Simulation summary

1. Ag$_2$GeF$_6$ (silver hexafluorogermanate) (space group P2$_1$/c, #14), hole carriers: HSE06 + spin-orbit coupling (remark: The holes are so heavy that they may hop rather than move in bands, which the calculation assumes) (S²σ/τ)_max at T = 300 K 2.4 ×10¹⁰ W/(m K² s), (S²σ/τ)_max at T = 600 K 2.1 ×10¹⁰ W/(m K² s), (S²σ/τ)_max at T = 900 K 1.8 ×10¹⁰ W/(m K² s)
2. W2TeS3 (space group P-6m2): r2SCAN+rVV10 formation energy from the elements -0.64 eV/atom
3. CoRh$_5$Sn$_4$Y$_4$ (space group Pm, #6): PET-OMat-S (machine-learned potential) lowest optical phonon frequency at Γ (imaginary shown as negative) 76.06 cm-1
4. AlHfPtRh (space group I$\bar{4}$m2, #119): r2SCAN Hf 5d orbital occupancy per atom 3.0, centroid of the occupied Hf 5d PDOS (E$_F$ = 0) -3.69 eV, Rh 4d orbital occupancy per atom 8.3, centroid of the occupied Rh 4d PDOS (E$_F$ = 0) -3.22 eV, Pt 5d orbital occupancy per atom 8.9, centroid of the occupied Pt 5d PDOS (E$_F$ = 0) -4.61 eV
5. Cr$_8$Cu$_3$GeS$_{16}$ (space group R3m, #160): r2SCAN 3d-projected local density of states at the Fermi level per eV per copper atom 0.55, 3d-projected local density of states at the Fermi level per eV per chromium atom 0.21, 4s-projected local density of states at the Fermi level per eV per germanium atom 0.021, 4p-projected local density of states at the Fermi level per eV per germanium atom 0.013, 3p-projected local density of states at the Fermi level per eV per sulfur atom 0.27
6. Mg5Se4S (space group Immm), interstitial S, in the growth that favours it most: r2SCAN with HSE06 band edges formation energy (charge +2, Fermi level at VBM) 1.90 eV, formation energy (charge +1, Fermi level at VBM) 1.68 eV, formation energy (charge 0, Fermi level at VBM) 1.87 eV, formation energy (charge -1, Fermi level at VBM) 5.40 eV, formation energy (charge -2, Fermi level at VBM) 7.77 eV
7. GeLa$_5$S$_4$ (space group I4/m, #87): r2SCAN+rVV10 5d-projected local density of states at the Fermi level per eV per lanthanum atom 0.61, 4f-projected local density of states at the Fermi level per eV per lanthanum atom 0.13, 4s-projected local density of states at the Fermi level per eV per germanium atom 0.003, 4p-projected local density of states at the Fermi level per eV per germanium atom 0.21, 3p-projected local density of states at the Fermi level per eV per sulfur atom 0.052
8. Sr7Nb5O18 (space group P21/c): PBEsol calculated electronic band gap 0.00 eV
9. ClGdH$_2$O$_2$ (space group Pnma, #62): r2SCAN+rVV10 m$_h$* along c 0.94 m₀, m$_h$* along b 3.2 m₀, hole effective mass along the a axis 4.4 m₀
10. NaNbO$_3$ (sodium niobate) (space group Pc, #7): r2SCAN magnetic moment 0.00 μ_B/atom
11. ordered Cd$_{0.5}$Zn$_{0.5}$Se (space group Cm, #8): HSE06 + spin-orbit coupling σ/τ in the direction of maximum conductivity at zero doping and T = 900 K 7.9e-05 ×10¹⁸ per Ω m s, electrical conductivity divided by relaxation time (undoped, second-best conducting axis, 900 K) 7.7e-05 ×10¹⁸ per Ω m s, undoped electrical conductivity over relaxation time along the third principal axis at 900 K 7.5e-05 ×10¹⁸ per Ω m s
12. BaCa$_5$Zn$_6$ (space group Cmmm, #65): r2SCAN ε′(633 nm) -5.1, imaginary part of the dielectric function at 633 nm 11
13. Na$_2$O$_4$PTl (space group Imm2, #44): G0W0+BSE binding energy E$_b$ of the lowest-energy direct exciton 0.658 eV, lowest dipole-allowed exciton energy 4.821 eV, index of refraction at 589 nm (excitons included) 1.904
14. O$_6$Rb$_2$UZr (space group Fm$\bar{3}$m, #225): r2SCAN distance to the convex hull 30 meV/atom, cohesive energy of the solid 6.05 eV/atom, theoretical density 6.56 g/cm3, formation energy per atom including spin-orbit coupling -3.108 eV/atom
15. Co$_{19}$O$_{32}$Zn$_5$ (space group R3m, #160): r2SCAN+U shifted to the HSE06 gap n$_∞$ 2.35, ε$_{inf}$ 5.53, index of refraction n for 589 nm light 2.47, birefringence in the long-wavelength limit 0.001, birefringence Δn at 589 nm 0.002, ν$_d$ 14
16. Ca$_2$Mg$_3$Rh$_2$ (space group C2/m, #12): r2SCAN formation energy from the elements -0.39 eV/atom
17. monoclinic As$_2$Te$_3$ (100)/β-BaCu$_4$S$_3$ (010) junction: r2SCAN+rVV10 work of separation W$_{sep}$ 0.57 J m⁻², minimum interfacial distance 2.77 angstrom, interface dipole potential 1.27 eV
18. BaMo$_3$Se$_3$ (space group P6$_3$/m, #176): r2SCAN shear modulus 32.8 GPa, elastic modulus (E) 83.3 GPa, Poisson coefficient 0.27, theoretical density 6.91 g/cm3, inverse volume compressibility 55.7 GPa, universal anisotropy 1.7
19. HgAs2 (space group P41212), temperature: 600, bands: hse06, carriers: electrons, doping: 19: phonons at Γ and the response to a field (r2SCAN) DC dielectric constant specified in the AMSET settings 23.0, ħω_po 8 meV
20. CrSn$_4$ (space group Im$\bar{3}$m, #229), keeping the CrAl$_4$ lattice: LAK magnetic moment 0.43 μ_B/atom
21. CsIrO$_6$Pa (space group Imma, #74): r2SCAN Ir-projected spin moment magnitude from a calculation with spin-orbit coupling 0.87 Bohr magnetons, total spin magnetization with SOC 0.08 μB per formula unit
22. NPtZr$_3$ (space group Cmcm, #63): r2SCAN Zr 4d orbital occupancy per atom 2.8, centroid of the occupied Zr 4d PDOS (E$_F$ = 0) -2.47 eV, Pt 5d orbital occupancy per atom 8.8, centroid of the occupied Pt 5d PDOS (E$_F$ = 0) -4.06 eV, N 2p orbital occupancy per atom 4.1, centroid of the occupied N 2p PDOS (E$_F$ = 0) -4.78 eV
23. Ca$_2$NbO$_4$ (space group Pbca, #61): r2SCANh calculated electronic band gap 1.28 eV
24. Hf$_4$N$_2$Pd (space group Cmcm, #63): r2SCAN electric field gradient V$_{zz}$ at N 0.34 ×10²¹ V/m², (V$_{xx}$ − V$_{yy}$)/V$_{zz}$ at the N site 0.85, N quadrupolar coupling magnitude 0.170 MHz, highest ν$_{NQR}$(N) 0.163 MHz